Calculated properties

formula & space group & system & theory & result \\
\hline
tetragonal RhPt$_{2}$ & I4/mmm, No. 139 & neutral V$_\text{Pt}$, supercell of 27 atoms & DFT (r2SCAN) & D(E) averaged from about 0.4 eV below to about 0.4 eV above E$_{F}$ 1.466 states/eV per atom \\
monoclinic Cu$_{2}$ZrTe$_{3}$ & P2$_{1}$/m, No. 11 & - & rVV10 & D(E) averaged from about 0.4 eV below to about 0.4 eV above E$_{F}$ 0.183 states/eV per atom; polycrystalline shear modulus in the Voigt-Reuss-Hill approximation 13.00 GPa; E$_{Hill}$ 33.84 GPa; Poisson's ratio (Voigt–Reuss–Hill average) 0.302 \\